Computed values

We ran r²SCAN on orthorhombic Ba$_3$SrO$_8$ (Immm) (remark: doubtful: the cell and its end members may not have kept one structure) and found that its energy of mixing ΔE$_{mix}$ (reference states: BaO$_2$ and SrO$_2$, both in space group I4/mmm) is 14.16 meV atom⁻¹.